Q: What does r2SCAN give for AuAl₃₆B₁₁N₄₈ [P1, no. 1]?
A: The cell volume is 930.2 Å³ and the number of formula units Z is 1.

Q: What does r2SCAN give for DyNiSb [F4̄3m, no. 216]?
A: The volume of the conventional unit cell is 251.4 Å³ and the number of formula units Z is 4.

Task: estimate the PBEsol result for BaInTaO₅ [C2/c, no. 15].
Answer: unit cell volume 497.3 Å³ and number of atoms in the cell 32

Task: estimate the r2SCAN result for Zr(SeO₄)₂ [Pnma, no. 62].
Answer: volume of the unit cell 579.0 Å³ and number of atoms in the cell 44

Q: What does PET-MAD-S 1.6 (machine-learned potential) give for AgHgIn6 [P-6m2] (remark: doubtful: it relaxed to a cell whose proportions differ from the given one's by over 8%)?
A: The volume of the unit cell (8 atoms) is 195.3 Å³.

Q: What does r2SCAN give for In₂AlN₂As [P3m1, no. 156]?
A: The unit cell volume is 209.8 Å³ and the number of atoms in the cell is 12.

Task: estimate the r2SCAN result for WMoN [P2/m, no. 10].
Answer: cell volume (6 atoms) 72.03 Å³

Task: estimate the MACE-MPA-0 (machine-learned potential) result for YPd3Au2 [Cmmm].
Answer: conventional cell volume 229.6 Å³ and number of atoms in the cell 12

Task: estimate the vdW-DF-C09 result for zinc-blende SiGe.
Answer: cell volume 175.0 Å³, number of formula units Z 4 and volume per atom 21.88 Å³

Task: estimate the r²SCAN+rVV10 result for LiSnSbSe3 [P3m1].
Answer: cell volume V 146.3 Å³ and number of formula units Z 1

Task: estimate the r2SCAN result for CaMg₃Ag₂ [P6₃/mmc, no. 194].
Answer: unit cell volume 267.5 Å³ and number of atoms in the cell 12

Q: What does PBEsol give for Pd₂Ge [P6₃/mmc, no. 194]?
A: The volume of the unit cell (6 atoms) is 87.67 Å³.

Q: What does r²SCAN+rVV10 give for KTiO₂F [Pmma, no. 51]?
A: The cell volume V is 121.6 Å³ and the number of atoms in the cell is 10.

Task: estimate the PBEsol result for CdInGe [F4̄3m, no. 216].
Answer: unit-cell volume (12 atoms) 290.8 Å³

Task: estimate the LDA result for ZnGa₂SeSTe₂ [P1, no. 1].
Answer: volume of the unit cell 176.2 Å³ and number of atoms in the cell 7

Task: estimate the PBEsol result for Mn₃Pd₄In [I4/mmm, no. 139] (remark: not the ground state).
Answer: unit cell volume (Z = 2) 239.9 Å³ and volume per atom 14.99 Å³

Task: estimate the r²SCAN+rVV10 result for Bi₇Se₁₁ [R3̄m, no. 166].
Answer: cell volume (hexagonal axes) 1569 Å³ and number of formula units Z 3

Q: What does PBEsol give for ZrInSi2 [P4/mmm]?
A: The volume of the unit cell is 71.29 Å³, the number of formula units Z is 1 and the volume per atom is 17.82 Å³.

Q: What does LDA give for VPtSi [Pnma, no. 62]?
A: The unit cell volume (12 atoms) is 162.5 Å³.

Task: estimate the LDA result for TiPdGe [P6̄m2, no. 187].
Answer: unit cell volume (3 atoms) 44.20 Å³ and volume per atom 14.73 Å³

Task: estimate the r2SCAN result for BaReO₃ [Pm3̄m, no. 221].
Answer: volume of the conventional unit cell 66.00 Å³, number of formula units Z 1 and volume per atom 13.20 Å³

Q: What does PBEsol give for Pb3Sn2S2Te3 [C2]?
A: The volume of the unit cell (20 atoms) is 589.4 Å³.

Task: estimate the r²SCAN+rVV10 result for Sr₄BiAs₂ [I4̄2d, no. 122].
Answer: unit cell volume (28 atoms) 899.1 Å³

Q: What does r2SCAN give for AgSn₂SbTe₄ [R3̄m, no. 166]?
A: The unit cell volume (hexagonal axes) is 731.5 Å³ and the number of atoms in the cell is 24.

Task: estimate the LDA result for ZnHgI₄ [P4̄m2, no. 115].
Answer: unit cell volume 200.2 Å³, number of formula units Z 1 and volume per atom 33.36 Å³

Q: What does LDA give for vacancy-ordered double perovskite caesium hexachloroplatinate?
A: The unit cell volume (36 atoms) is 951.6 Å³.

Q: What does r2SCAN give for Ta₅Au [Cmmm, no. 65]?
A: The volume of the unit cell is 212.7 Å³ and the number of formula units Z is 2.

Task: estimate the LDA result for rock-salt SnS [Fm-3m].
Answer: cell volume V (Z = 4) 183.7 Å³

Q: What does PBE give for monoclinic Nb6C5 [C2/m]?
A: The cell volume V (22 atoms) is 269.7 Å³.

Task: estimate the non-SCC DFTB (tight binding) result for alpha-cristobalite SiO2 [P41212].
Answer: unit-cell volume 162.2 Å³ and number of formula units Z 4

Q: What does MACE-MPA-0 (machine-learned potential) give for CsK₄LiBi₂ [P3m1, no. 156]?
A: The unit cell volume is 356.5 Å³, the number of formula units Z is 1 and the volume per atom is 44.56 Å³.

Q: What does PET-OMat-S (machine-learned potential) give for BaSrSbCl [P4/mmm, no. 123]?
A: The unit cell volume (Z = 1) is 151.1 Å³.